Simulation summary

With r2SCAN, we obtain for Ba2Ag3ZnSn4 (space group P-4m2) a quadrupole coupling size (Zn) of 5.15 MHz and a highest NQR line (Zn) of 1.55 MHz.
With r²SCAN+rVV10, we obtain for C20H10Cl2N2O2 (dichloroquinacridone) (space group P-1) a quadrupole coupling size (N) of 3.31 MHz, a highest NQR line (N) of 2.76 MHz, a field gradient Vzz (Cl) of 34.6 ×10²¹ V/m², a field gradient's asymmetry (Cl) of 0.14, a quadrupole coupling size (Cl) of 68.3 MHz and a highest NQR line (Cl) of 34.3 MHz.
With r2SCAN, we obtain for CaGa2Al2 (space group I4/mmm) a quadrupole coupling size (Ga) of 0.903 MHz, a highest NQR line (Ga) of 0.452 MHz, a field gradient Vzz (Al) of -1.21 ×10²¹ V/m², a field gradient's asymmetry (Al) of 0.00, a quadrupole coupling size (Al) of 4.30 MHz and a highest NQR line (Al) of 1.29 MHz.
Calculations on Sm2NBr2Cl (space group C2/m) with r²SCAN+rVV10 yield a quadrupole coupling size (Cl) of 7.08 MHz and a highest NQR line (Cl) of 3.55 MHz.
With r2SCAN, we obtain for SrCu4Al2 (space group I4/mcm) a quadrupole coupling size (Cu) of 16.0 MHz, a highest NQR line (Cu) of 8.08 MHz, a field gradient Vzz (Al) of -1.94 ×10²¹ V/m², a field gradient's asymmetry (Al) of 0.36, a quadrupole coupling size (Al) of 6.88 MHz and a highest NQR line (Al) of 2.02 MHz.
Calculations on NbTiRaNaO6 (space group F-43m) with r2SCAN yield a quadrupole coupling size (O) of 1.48 MHz and a highest NQR line (O) of 0.443 MHz.
With r2SCAN, we obtain for Sn2ZnPt2NiLa3 (space group Amm2) a quadrupole coupling size (Zn) of 5.57 MHz, a highest NQR line (Zn) of 1.64 MHz, a field gradient Vzz (Sn) of 11.5 ×10²¹ V/m² and a field gradient's asymmetry (Sn) of 0.91.
With r²SCAN+rVV10, we obtain for AuKI2Br2 (space group P21/c) a quadrupole coupling size (I) of 1359 MHz, a highest NQR line (I) of 407 MHz, a field gradient Vzz (Br) of 56.8 ×10²¹ V/m², a field gradient's asymmetry (Br) of 0.08, a quadrupole coupling size (Br) of 424 MHz and a highest NQR line (Br) of 212 MHz.